DFT results

At the r2SCAN level, rhombohedral Zn7S2Te5 (space group R3m) shows a unit cell volume (hexagonal axes, 42 atoms) of 1089 Å³.

According to r2SCAN, rhombohedral Co3Y (space group R-3m) has a unit cell volume (hexagonal axes) of 528.8 Å³ and a number of formula units Z of 9.

At the PET-OMAD-S+D3(BJ) (machine-learned potential) level, InGaN2 (space group Pmc21) shows a unit cell volume of 104.6 Å³ and a number of atoms in the cell of 8.

At the PBEsol level, MoGe2O6 (space group C2/c) shows a unit cell volume (36 atoms) of 483.1 Å³ and a volume per atom of 13.42 Å³.

According to r²SCAN+rVV10, tetragonal Eu2Rb2SbAs (space group P4mm) has a unit cell volume of 238.6 Å³, a number of formula units Z of 1 and a volume per atom of 39.77 Å³.

According to SevenNet-0 (machine-learned potential), orthorhombic AuK3Rb2O2Te (space group Pmm2) has a unit cell volume of 289.3 Å³ and a number of formula units Z of 1.

At the LDA level, fluorite-type Sn2Pt shows a unit cell volume (Z = 4) of 263.1 Å³.

According to PBEsol, Ga3NP2 (space group P63mc) has a unit cell volume (12 atoms) of 204.9 Å³.

At the r2SCAN level, cubic magnesium silver antimonide (space group F-43m) shows a unit cell volume of 295.4 Å³, a number of formula units Z of 4 and a volume per atom of 24.62 Å³.

According to PBEsol, trigonal In3Pt2 (space group P-3m1) has a unit cell volume of 99.22 Å³, a number of atoms in the cell of 5 and a volume per atom of 19.84 Å³.

According to r2SCAN, monoclinic HgAg2GeTe2S2 (space group C2) has a unit cell volume of 433.8 Å³, a number of formula units Z of 2 and a volume per atom of 27.11 Å³.

At the r2SCAN level, tetragonal vanadium diboride (space group I41/amd) shows a unit cell volume (12 atoms) of 93.00 Å³.

According to r²SCAN+rVV10, In2Al4N3Sb3 (space group P3m1) has a unit cell volume of 223.7 Å³, a number of formula units Z of 1 and a volume per atom of 18.64 Å³.

According to r2SCAN, trigonal AuMg3 (space group P-3c1) has a unit cell volume (Z = 6) of 477.4 Å³.

According to PET-OMAD-S+D3(BJ) (machine-learned potential), Cd4Se2STe (space group Cm) has a unit cell volume of 443.5 Å³ and a number of atoms in the cell of 16.

At the vdW-DF level, tetragonal yttrium orthotantalate (space group P-4m2) shows a unit cell volume (6 atoms) of 72.51 Å³.

According to HSE06, hexagonal Zn12Nb3Ta (space group P-6m2) has a unit cell volume of 254.7 Å³ and a number of atoms in the cell of 16.

According to r²SCANh, monoclinic Be2ZnTe3 (space group Cc) has a unit cell volume of 585.1 Å³ and a number of formula units Z of 4.

At the r2SCAN level, monoclinic IrY2Ge2 (space group C2/m) shows a unit cell volume of 414.6 Å³ and a number of formula units Z of 4.

According to r2SCAN, monoclinic CuBa4N3 (space group P2/m) has a unit cell volume of 2170 Å³ and a number of formula units Z of 10.

At the r²SCAN+SOC level, tetragonal PtTi2Ge2 (space group P4/mbm) shows a unit cell volume of 156.9 Å³ and a number of atoms in the cell of 10.

At the PET-OMat-S (machine-learned potential) level, rhombohedral ZnMn2C (space group R-3m) shows a unit cell volume (hexagonal axes) of 134.5 Å³ and a number of formula units Z of 3.

According to r²SCAN+U, tetragonal RuCr2O6 (space group P42/mnm) has a unit cell volume (Z = 2) of 179.3 Å³.

According to PET-OMat-S+D3(BJ) (machine-learned potential), orthorhombic Ga12RuFe3 (space group Amm2) has a unit cell volume (32 atoms) of 514.5 Å³.

At the PBE+D4 level, rock-salt NaBr (space group Fm-3m) shows a unit cell volume (Z = 4) of 211.2 Å³.

According to SevenNet-l3i5 (machine-learned potential), B2 FeCo (space group Pm-3m) has a unit cell volume of 22.95 Å³ and a number of formula units Z of 1.

According to LDA, elpasolite CuKCs2F6 has a unit cell volume of 655.5 Å³, a number of atoms in the cell of 40 and a volume per atom of 16.39 Å³.

According to r2SCAN, orthorhombic Mo6NbW (space group Amm2) has a unit cell volume of 254.7 Å³ and a number of formula units Z of 2.

At the rev-vdW-DF2 level, trigonal W2STe3 (space group P3m1) shows a unit cell volume of 140.0 Å³ and a number of atoms in the cell of 6.

At the MACE-MPA-0 (machine-learned potential) level, orthorhombic Cu6AsPS4Se4 (space group Amm2) shows a unit cell volume (32 atoms) of 633.6 Å³.

At the PBEsol level, Hf2Ti6CN3 (space group C2/m) shows a unit cell volume of 312.5 Å³ and a number of atoms in the cell of 24.

According to r²SCAN+rVV10, hexagonal ZnCd3S4 (space group P63mc) has a unit cell volume of 375.8 Å³ and a number of formula units Z of 2.